| Compound | Symmetry | Theory | Mean hole mass in r2SCAN [mₑ] | Density-of-states mass of the electrons [mₑ] | Electron mass in the lightest direction [mₑ] | Electron mass in the heaviest direction [mₑ] | Electrons' distance to the next band at their edge [eV] | Density-of-states mass of the holes [mₑ] |
|---|---|---|---|---|---|---|---|---|
| rhombohedral RbTlO₂ | R3̄m, rhombohedral | a calculation of effective masses (r²SCAN on HSE06's structure, without spin-orbit coupling) | 1.97 | 0.31 | 0.29 | 0.36 | 4.23 | 7.66 |
| Y2Bi4O9 | C222 | a calculation of effective masses (r²SCAN on HSE06's structure, without spin-orbit coupling) | 2.60 | 0.38 | 0.29 | 0.67 | 1.74 | 4.17 |